Calculated properties

Hf₂Co₁₂P₇ in P-6 was studied in r²SCAN, where its DOS(EF) equals 0.29 per eV per atom.
Within r²SCAN, Sc6AuGa3 in P21/m is found to have a DOS(EF) of 0.60 per eV per atom.
Within r²SCAN, CuGaTiSe₃ in Cmcm is found to have a DOS(EF) of 0.073 per eV per atom.
Within r²SCAN, NbW₂Mo₃ in Imma is found to have a DOS(EF) of 0.43 per eV per atom.
Within r²SCAN, Ti₆VTe₂ in P-62m is found to have a DOS(EF) of 0.59 per eV per atom.
TaRu₃Si₂ in P4/mmm was studied in r²SCAN, where its DOS(EF) equals 0.55 per eV per atom.
Ba₄Ag₂Zn in I4/mmm was studied in r²SCAN, where its DOS(EF) equals 1.05 per eV per atom.
Ni2IrAu in P4/mmm was studied in r²SCAN, where its DOS(EF) equals 0.92 per eV per atom.
Sr₄Ru₄O₁₁ in P1 was studied in r²SCAN, where its DOS(EF) equals 0.18 per eV per atom.
Zr₃RuCu₂ in P-3m1 was studied in r²SCAN, where its DOS(EF) equals 0.75 per eV per atom.
Ba₂AgPuS₅ in Cmc2₁ was studied in r2SCAN+rVV10, where its DOS(EF) equals 0.52 per eV per atom.
Within r²SCAN, MnPdSi in Pnma is found to have a DOS(EF) of 0.32 per eV per atom.
Within r²SCAN, Zr₅MnBi₃ in P-62m is found to have a DOS(EF) of 0.54 per eV per atom.
Within r²SCAN, Y3Pt12Zn in P4/mmm is found to have a DOS(EF) of 0.76 per eV per atom.
SrIr2In8 in Pbam was studied in r²SCAN, where its DOS(EF) equals 0.18 per eV per atom.
Within r²SCAN, Sc2Cu2Sn in Cmmm is found to have a DOS(EF) of 0.80 per eV per atom.
Within r²SCAN, Mg₁₅In in P-6m2 is found to have a DOS(EF) of 0.36 per eV per atom.
V₅W₂Fe in I4/mmm was studied in r²SCAN, where its DOS(EF) equals 0.71 per eV per atom.
Within r²SCAN, ScMgZrPd in P4mm is found to have a DOS(EF) of 0.94 per eV per atom.
LaYIr₂Ge₄ in Immm was studied in r²SCAN, where its DOS(EF) equals 0.37 per eV per atom.
Mg₂RuSn in P6₃/mmc was studied in r²SCAN, where its DOS(EF) equals 0.53 per eV per atom.
Within r²SCAN, Ni₂RhSn in C2/m is found to have a DOS(EF) of 0.75 per eV per atom.
Mo₂RuSi in Immm was studied in r²SCAN, where its DOS(EF) equals 0.52 per eV per atom.
Within r²SCAN, Pd₈InSi₂ in C2/m is found to have a DOS(EF) of 0.36 per eV per atom.
Within r²SCAN, MgIrPtZn in F-43m is found to have a DOS(EF) of 0.27 per eV per atom.
NiPdP in P4/nmm was studied in r²SCAN, where its DOS(EF) equals 0.61 per eV per atom.
Within r²SCAN, MgNi₆Si₆ in P6/mmm is found to have a DOS(EF) of 0.36 per eV per atom.
Within r²SCAN, Ba7PtAg4 in Cm is found to have a DOS(EF) of 0.67 per eV per atom.
Ba₃Sr₃Ag₂In in P-62m was studied in r²SCAN, where its DOS(EF) equals 0.96 per eV per atom.
Within r²SCAN, Mg₅RhAu₆ in Immm is found to have a DOS(EF) of 0.33 per eV per atom.
Sc₆MgZr₃ in P2₁/m was studied in r²SCAN, where its DOS(EF) equals 1.01 per eV per atom.
La₃Y₂Sn₃ in P6₃/mcm was studied in r²SCAN, where its DOS(EF) equals 0.53 per eV per atom.